r2SCAN meta-GGA gives LaMg4Pd2 (space group Cmmm) an unscreened free-electron (Drude) plasma energy of 5.23 eV, a minimum principal-axis bare plasma energy ħω_p,min of 4.45 eV, a first (lowest) plasmon energy of 9.80 eV, a −Re(ε)/Im(ε) at a wavelength of 633 nm of 1.3, a solar absorptance of an opaque sample of 27 % and a daylight transmittance of a 10 nm film of 40 %.
r2SCAN meta-GGA gives Tb2Ni3Si5 (space group Ibam) an unscreened free-electron (Drude) plasma energy of 3.36 eV, a minimum principal-axis bare plasma energy ħω_p,min of 2.65 eV, a first (lowest) plasmon energy of 18.00 eV, a solar absorptance of an opaque sample of 45 %, a daylight transmittance of a 10 nm film of 25 % and a hyperbolic bandwidth of 0.00 eV.
r2SCAN meta-GGA gives TaNbW (space group C2/m) an unscreened free-electron (Drude) plasma energy of 6.87 eV, a minimum principal-axis bare plasma energy ħω_p,min of 5.45 eV, a first (lowest) plasmon energy of 23.14 eV, a −Re(ε)/Im(ε) at a wavelength of 633 nm of 0.01, a solar absorptance of an opaque sample of 35 % and a daylight transmittance of a 10 nm film of 21 %.
r2SCAN meta-GGA gives AgAuAl (space group I4mm) an unscreened free-electron (Drude) plasma energy of 7.55 eV, a minimum principal-axis bare plasma energy ħω_p,min of 6.11 eV, a first (lowest) plasmon energy of 12.10 eV, a −Re(ε)/Im(ε) at a wavelength of 633 nm of 0.76, a solar absorptance of an opaque sample of 28 % and a daylight transmittance of a 10 nm film of 24 %.
r2SCAN meta-GGA predicts that ScNiRu2B (space group P4/mmm) has an unscreened free-electron (Drude) plasma energy of 4.10 eV, a minimum principal-axis bare plasma energy ħω_p,min of 2.61 eV, a first (lowest) plasmon energy of 14.26 eV, a solar absorptance of an opaque sample of 45 %, a daylight transmittance of a 10 nm film of 21 % and a hyperbolic bandwidth of 0.00 eV.
r2SCAN meta-GGA predicts that Y4RuIr (space group C2/c) has an unscreened free-electron (Drude) plasma energy of 2.12 eV, a minimum principal-axis bare plasma energy ħω_p,min of 1.67 eV, a first (lowest) plasmon energy of 11.99 eV, a solar absorptance of an opaque sample of 46 %, a daylight transmittance of a 10 nm film of 26 % and a hyperbolic bandwidth of 0.00 eV.
r2SCAN meta-GGA predicts that YNiAs (space group P-6m2) has an unscreened free-electron (Drude) plasma energy of 3.94 eV, a minimum principal-axis bare plasma energy ħω_p,min of 3.77 eV, a first (lowest) plasmon energy of 15.62 eV, a −Re(ε)/Im(ε) at a wavelength of 633 nm of 0.19, a solar absorptance of an opaque sample of 54 % and a daylight transmittance of a 10 nm film of 46 %.
r2SCAN meta-GGA predicts that Hf2ZrPt2 (space group P4/mbm) has an unscreened free-electron (Drude) plasma energy of 2.72 eV, a minimum principal-axis bare plasma energy ħω_p,min of 2.33 eV, a first (lowest) plasmon energy of 11.61 eV, a −Re(ε)/Im(ε) at a wavelength of 633 nm of 0.24, a solar absorptance of an opaque sample of 40 % and a daylight transmittance of a 10 nm film of 23 %.
r2SCAN meta-GGA predicts that TiVInC (space group P-6m2) has an unscreened free-electron (Drude) plasma energy of 2.67 eV, a minimum principal-axis bare plasma energy ħω_p,min of 1.86 eV, a first (lowest) plasmon energy of 15.46 eV, a solar absorptance of an opaque sample of 47 %, a daylight transmittance of a 10 nm film of 22 % and a hyperbolic bandwidth of 0.00 eV.
r2SCAN meta-GGA gives Ba2Zn5Al3 (space group P-4m2) an unscreened free-electron (Drude) plasma energy of 4.38 eV, a minimum principal-axis bare plasma energy ħω_p,min of 3.55 eV, a first (lowest) plasmon energy of 11.21 eV, a −Re(ε)/Im(ε) at a wavelength of 633 nm of 0.16, a solar absorptance of an opaque sample of 37 % and a daylight transmittance of a 10 nm film of 23 %.
r2SCAN meta-GGA gives CaPd5Si2 (space group Immm) an unscreened free-electron (Drude) plasma energy of 4.40 eV, a minimum principal-axis bare plasma energy ħω_p,min of 3.32 eV, a first (lowest) plasmon energy of 14.34 eV, a −Re(ε)/Im(ε) at a wavelength of 633 nm of 0.34, a solar absorptance of an opaque sample of 38 % and a daylight transmittance of a 10 nm film of 27 %.
r2SCAN meta-GGA gives LaAgInGa2 (space group I-4m2) an unscreened free-electron (Drude) plasma energy of 4.05 eV, a minimum principal-axis bare plasma energy ħω_p,min of 3.42 eV, a first (lowest) plasmon energy of 12.83 eV, a solar absorptance of an opaque sample of 43 %, a daylight transmittance of a 10 nm film of 20 % and a hyperbolic bandwidth of 0.00 eV.
r2SCAN meta-GGA gives MgAg2Au2Ga (space group Pmc21) an unscreened free-electron (Drude) plasma energy of 6.46 eV, a minimum principal-axis bare plasma energy ħω_p,min of 5.85 eV, a −Re(ε)/Im(ε) at a wavelength of 633 nm of 1.5, a solar absorptance of an opaque sample of 20 %, a daylight transmittance of a 10 nm film of 29 % and a hyperbolic bandwidth of 0.00 eV.
r2SCAN meta-GGA predicts that SrAu6Al3 (space group P1) has an unscreened free-electron (Drude) plasma energy of 3.98 eV, a minimum principal-axis bare plasma energy ħω_p,min of 3.66 eV, a first (lowest) plasmon energy of 9.65 eV, a −Re(ε)/Im(ε) at a wavelength of 633 nm of 0.59, a solar absorptance of an opaque sample of 31 % and a daylight transmittance of a 10 nm film of 25 %.
r2SCAN meta-GGA gives CoRuAlSi (space group Pmmm) an unscreened free-electron (Drude) plasma energy of 3.75 eV, a minimum principal-axis bare plasma energy ħω_p,min of 3.22 eV, a first (lowest) plasmon energy of 23.46 eV, a solar absorptance of an opaque sample of 50 %, a daylight transmittance of a 10 nm film of 24 % and a hyperbolic bandwidth of 0.00 eV.
r2SCAN meta-GGA predicts that Cs2AlU3O12 (space group R-3m) has an unscreened free-electron (Drude) plasma energy of 1.23 eV, a minimum principal-axis bare plasma energy ħω_p,min of 0.95 eV, a first (lowest) plasmon energy of 0.96 eV, a width Δ(ħω) of the transparency band above the plasmon of 2.19 eV, a solar absorptance of an opaque sample of 86 % and a daylight transmittance of a 10 nm film of 93 %.